Simulation summary

compound  space group  theory  result
RuAl3  Cmcm  r²SCAN  E_above_hull 80 meV atom⁻¹; atomization energy per atom 4.79 eV per atom; total density of states (TDOS) at EF 0.36 per eV per atom; bare Sommerfeld coefficient 3.40 mJ/(mol K²); density 5.05 g/cm³
Mg6Ag2Ga  Immm  r²SCAN  E_above_hull 55 meV atom⁻¹; atomization energy per atom 2.20 eV per atom; total density of states (TDOS) at EF 0.31 per eV per atom; bare Sommerfeld coefficient 6.57 mJ/(mol K²); density 3.89 g/cm³
Y5RhIr4  P4/mmm  r²SCAN  E_above_hull 6 meV atom⁻¹; atomization energy per atom 6.32 eV per atom; total density of states (TDOS) at EF 0.26 per eV per atom; bare Sommerfeld coefficient 6.2 mJ/(mol K²); density 10.96 g/cm³; cohesive energy with SOC 5.99 eV per atom
Ca3AgAu2  P4/mmm  r²SCAN  E_above_hull 35 meV atom⁻¹; atomization energy per atom 3.30 eV per atom; total density of states (TDOS) at EF 0.72 per eV per atom; bare Sommerfeld coefficient 10.20 mJ/(mol K²); density 7.19 g/cm³; DFT+SOC formation energy -0.646 eV per atom
Ti2Nb2C3  C2/m  r²SCAN  E_above_hull 11 meV atom⁻¹; atomization energy per atom 7.25 eV per atom; total density of states (TDOS) at EF 0.32 per eV per atom; bare Sommerfeld coefficient 5.25 mJ/(mol K²); density 6.25 g/cm³
NdAg2Ge2  I4/mmm  r²SCAN  E_above_hull 0.0 meV atom⁻¹; total density of states (TDOS) at EF 0.21 per eV per atom; bare Sommerfeld coefficient 2.45 mJ/(mol K²); density 8.27 g/cm³
LaPd2SnSb  P4/nmm  r²SCAN  E_above_hull 5 meV atom⁻¹; atomization energy per atom 4.54 eV per atom; total density of states (TDOS) at EF 0.37 per eV per atom; bare Sommerfeld coefficient 4.40 mJ/(mol K²); density 8.68 g/cm³; DFT+SOC formation energy -0.953 eV per atom
Ni3CuGa2  P4/mmm  r²SCAN  E_above_hull 52 meV atom⁻¹; atomization energy per atom 4.18 eV per atom; total density of states (TDOS) at EF 0.47 per eV per atom; bare Sommerfeld coefficient 6.60 mJ/(mol K²); density 9.07 g/cm³
ScZrCoZn  P4mm  r²SCAN  E_above_hull 22 meV atom⁻¹; atomization energy per atom 4.32 eV per atom; total density of states (TDOS) at EF 0.43 per eV per atom; bare Sommerfeld coefficient 4.08 mJ/(mol K²); density 6.24 g/cm³
LaPt2CuZn  I-4m2  r²SCAN  E_above_hull 56 meV atom⁻¹; atomization energy per atom 4.90 eV per atom; total density of states (TDOS) at EF 0.43 per eV per atom; bare Sommerfeld coefficient 5.10 mJ/(mol K²); density 11.54 g/cm³; DFT+SOC formation energy -0.743 eV per atom
RhZn2Ga  P21/m  r²SCAN  E_above_hull 48 meV atom⁻¹; atomization energy per atom 3.18 eV per atom; total density of states (TDOS) at EF 0.36 per eV per atom; bare Sommerfeld coefficient 3.44 mJ/(mol K²); density 8.99 g/cm³
Ag4Au8Ga  Pmm2  r²SCAN  E_above_hull 53 meV atom⁻¹; atomization energy per atom 3.25 eV per atom; total density of states (TDOS) at EF 0.25 per eV per atom; bare Sommerfeld coefficient 7.7 mJ/(mol K²); density 14.41 g/cm³; DFT+SOC formation energy -0.039 eV per atom
TiRuPdAl  P4mm  r²SCAN  E_above_hull 77 meV atom⁻¹; atomization energy per atom 5.47 eV per atom; total density of states (TDOS) at EF 0.47 per eV per atom; bare Sommerfeld coefficient 4.48 mJ/(mol K²); density 8.15 g/cm³
Pd3IrTe8  C2/m  r2SCAN+rVV10  E_above_hull 2 meV atom⁻¹; atomization energy per atom 3.76 eV per atom; total density of states (TDOS) at EF 0.31 per eV per atom; bare Sommerfeld coefficient 8.8 mJ/(mol K²); density 8.64 g/cm³; DFT+SOC formation energy -0.342 eV per atom
Y5Rh6Zn  Immm  r²SCAN  E_above_hull 32 meV atom⁻¹; atomization energy per atom 5.35 eV per atom; total density of states (TDOS) at EF 0.27 per eV per atom; bare Sommerfeld coefficient 7.6 mJ/(mol K²); density 8.31 g/cm³
SrPdPtGa5  Imm2  r²SCAN  E_above_hull 41 meV atom⁻¹; atomization energy per atom 3.85 eV per atom; total density of states (TDOS) at EF 0.26 per eV per atom; bare Sommerfeld coefficient 4.80 mJ/(mol K²); density 8.13 g/cm³; DFT+SOC formation energy -0.618 eV per atom